Within r²SCAN, GaRh$_2$Sr in R$\bar{3}$m is found to have an intraband plasma frequency of 3.05 eV, a root mean square (RMS) electron velocity on the Fermi surface of 3.60 ×10⁵ m/s, a product of resistivity and mean free path of 20.7 ×10⁻¹⁶ Ω m², a ħω_p,min of 3.02 eV, a highest plasma frequency ω$_p$ in any direction of 3.12 eV and an electrical resistivity times electron mean free path (ρ·λ) for transport along the best axis of 19.3 ×10⁻¹⁶ Ω m². N on S's site in ZnBe2S3 in Fdd2 (site 16b at 0.02 0.42 0.62, in the growth that favours it most) was studied in r2SCAN with HSE06 band edges, where its ΔH$_f$ (E$_F$ = E$_{VBM}$ + E$_g$/2) equals 1.18 eV. Within r2SCAN shifted to the HSE06 gap, Li$_3$SbSe$_3$ in R3c is found to have a n$_o$(589 nm) of 2.74 and a n (E ∥ c, λ = 589 nm) of 2.43. Within HSE, a (010) slab of M-type TaGdO$_4$ in C2/c (11.0 Å film) is found to have a calculated bandgap of 5.4 eV. Within r²SCAN, ThMn12-type Be$_{12}$Ti is found to have a Δa/a (%) per 1% ΔV/V of 0.32 and a percent expansion of the c axis for 1% volume expansion of 0.35. Within r2SCAN+U, CoCr$_3$P$_6$O$_{24}$ in P1 is found to have a m(Co) of 2.98 μ_B. Al$_2$Si$_2$SbP in Pc (2 + 2 superlattice) was studied in HSE, where its mean interatomic distance between phosphorus and its 4 nearest neighbouring atoms equals 2.366 Å and its mean interatomic distance between antimony and its 4 nearest neighbouring atoms equals 2.601 Å. Y2Bi in Pnma was studied in r2SCAN+rVV10, where its 4d-projected electron count per Y site in the occupied bands equals 2.1, its centroid of the occupied Y 4d PDOS (E$_F$ = 0) equals -1.62 eV, its 6s-projected electron count per Bi site in the occupied bands equals 1.6, its centroid of the occupied Bi 6s PDOS (E$_F$ = 0) equals -11.47 eV, its 6p-projected electron count per Bi site in the occupied bands equals 3.8 and its centroid of the occupied Bi 6p PDOS (E$_F$ = 0) equals -3.11 eV. CuSrF$_4$ in Cmc2$_1$ was studied in r2SCAN+U, where its mean atoms-in-molecules (AIM) basin volume for Sr equals 16.8 Å^3, its mean atoms-in-molecules (AIM) basin volume for Cu equals 8.9 Å^3 and its mean atoms-in-molecules (AIM) basin volume for F equals 14.0 Å^3. Within PBE0, the C-Ca pair (C$_\text{O}$–Ca$_\text{Zr}$) in baddeleyite (ZrO$_2$) (remark: the host may rearrange around C_O–Ca_Zr(+1)) is found to have a charge-state transition level (+/−) referenced to the VBM of 3.83 eV. Within GGA-PBEsol, ZnMgGeSe$_3$S in P1 is found to have a bulk modulus K of 38 GPa. Within r2SCAN+rVV10, Zn$_3$PCl$_3$ in Pm is found to have a convex hull distance ΔE$_{hull}$ of 3 meV atom⁻¹, a cohesive energy (E$_{coh}$) of 2.79 eV/atom and a calculated density of 3.37 g cm⁻³.